First-principles data

DFT (r2SCAN) gives GdAlO$_{3}$ (No. 167) (temperature: 600 K) a frequency below which heat is carried in 100 nm grains (50%) of 291 cm-1 and a frequency below which heat is carried in 100 nm grains (90%) of 587 cm-1.

r²SCAN+U gives Co$_{2}$TeO$_{6}$ (No. 136) (temperature: 600 K) a frequency below which heat is carried in 100 nm grains (50%) of 143 cm-1 and a frequency below which heat is carried in 100 nm grains (90%) of 311 cm-1.

DFT (r2SCAN) predicts that LaRh$_{2}$O$_{6}$ (No. 162) (temperature: 600 K) has a frequency below which heat is carried in 100 nm grains (50%) of 84 cm-1 and a frequency below which heat is carried in 100 nm grains (90%) of 297 cm-1.

DFT (r2SCAN) predicts that CaMg$_{2}$Ti$_{2}$O$_{7}$ (No. 36) (temperature: 300 K) has a frequency below which heat is carried in 100 nm grains (50%) of 94 cm-1 and a frequency below which heat is carried in 100 nm grains (90%) of 290 cm-1.

DFT (r2SCAN) predicts that orthorhombic LiGaS$_{2}$ (temperature: 300 K) has a frequency below which heat is carried in 100 nm grains (50%) of 70 cm-1 and a frequency below which heat is carried in 100 nm grains (90%) of 137 cm-1.

DFT (r2SCAN) gives BiScO$_{4}$ (No. 65) (temperature: 300 K) a frequency below which heat is carried in 100 nm grains (50%) of 111 cm-1 and a frequency below which heat is carried in 100 nm grains (90%) of 277 cm-1.

r²SCAN+U gives FeGe(BO$_{3}$)$_{2}$ (No. 2) (temperature: 300 K) a frequency below which heat is carried in 100 nm grains (50%) of 130 cm-1 and a frequency below which heat is carried in 100 nm grains (90%) of 311 cm-1.

DFT (r2SCAN) predicts that Er2CdS4 (Fd-3m) (at 300 K) has a frequency below which heat is carried in 100 nm grains (50%) of 46 cm-1 and a frequency below which heat is carried in 100 nm grains (90%) of 115 cm-1.

DFT (r2SCAN) predicts that ZrNb$_{3}$O$_{6}$ (No. 148) (temperature: 600 K) has a frequency below which heat is carried in 100 nm grains (50%) of 72 cm-1 and a frequency below which heat is carried in 100 nm grains (90%) of 189 cm-1.

r²SCAN+rVV10 predicts that Pd3As2S8 (P-3m1) (at 600 K) has a frequency below which heat is carried in 100 nm grains (50%) of 32 cm-1 and a frequency below which heat is carried in 100 nm grains (90%) of 126 cm-1.

DFT (r2SCAN) gives KMoO$_{2}$(AsO$_{4}$) (No. 62) (temperature: 300 K) a frequency below which heat is carried in 100 nm grains (50%) of 78 cm-1 and a frequency below which heat is carried in 100 nm grains (90%) of 324 cm-1.

r²SCAN+rVV10 gives InTe$_{2}$Se (No. 11) (temperature: 300 K) a frequency below which heat is carried in 100 nm grains (50%) of 57 cm-1 and a frequency below which heat is carried in 100 nm grains (90%) of 105 cm-1.

r²SCAN+U predicts that BaCaCrF$_{7}$ (No. 13) (temperature: 300 K) has a frequency below which heat is carried in 100 nm grains (50%) of 51 cm-1 and a frequency below which heat is carried in 100 nm grains (90%) of 250 cm-1.

DFT (r2SCAN) predicts that CsPdAlF$_{6}$ (No. 62) (temperature: 300 K) has a frequency below which heat is carried in 100 nm grains (50%) of 155 cm-1 and a frequency below which heat is carried in 100 nm grains (90%) of 540 cm-1.

DFT (r2SCAN) gives Na3SnSi3O9F (C2/m) (at 600 K) a frequency below which heat is carried in 100 nm grains (50%) of 63 cm-1 and a frequency below which heat is carried in 100 nm grains (90%) of 378 cm-1.

DFT (r2SCAN) predicts that Ag$_{2}$InBS$_{4}$ (No. 82) (temperature: 300 K) has a frequency below which heat is carried in 100 nm grains (50%) of 41 cm-1 and a frequency below which heat is carried in 100 nm grains (90%) of 165 cm-1.

r²SCAN+U gives Fe$_{2}$TiO$_{5}$ (No. 15) (temperature: 600 K) a frequency below which heat is carried in 100 nm grains (50%) of 90 cm-1 and a frequency below which heat is carried in 100 nm grains (90%) of 316 cm-1.

DFT (r2SCAN) gives Bi$_{3}$(TeO$_{6}$)(BO$_{3}$) (No. 173) (temperature: 300 K) a frequency below which heat is carried in 100 nm grains (50%) of 40 cm-1 and a frequency below which heat is carried in 100 nm grains (90%) of 158 cm-1.

DFT (r2SCAN) gives YWN3 (R3c) (at 600 K) a frequency below which heat is carried in 100 nm grains (50%) of 83 cm-1 and a frequency below which heat is carried in 100 nm grains (90%) of 353 cm-1.

r²SCAN+rVV10 gives SrMg$_{2}$Bi$_{2}$ (No. 164) (temperature: 300 K) a frequency below which heat is carried in 100 nm grains (50%) of 51 cm-1 and a frequency below which heat is carried in 100 nm grains (90%) of 80 cm-1.

r²SCAN+rVV10 predicts that brannerite-type MgV$_{2}$O$_{6}$ (temperature: 600 K) has a frequency below which heat is carried in 100 nm grains (50%) of 129 cm-1 and a frequency below which heat is carried in 100 nm grains (90%) of 741 cm-1.

DFT (r2SCAN) gives SrHfN$_{2}$ (No. 129) (temperature: 600 K) a frequency below which heat is carried in 100 nm grains (50%) of 106 cm-1 and a frequency below which heat is carried in 100 nm grains (90%) of 544 cm-1.

DFT (r2SCAN) gives Cu2HgSiS4 (I-42m) (at 300 K) a frequency below which heat is carried in 100 nm grains (50%) of 39 cm-1 and a frequency below which heat is carried in 100 nm grains (90%) of 99 cm-1.

DFT (r2SCAN) gives CmCl$_{3}$ (No. 176) (temperature: 300 K) a frequency below which heat is carried in 100 nm grains (50%) of 45 cm-1 and a frequency below which heat is carried in 100 nm grains (90%) of 174 cm-1.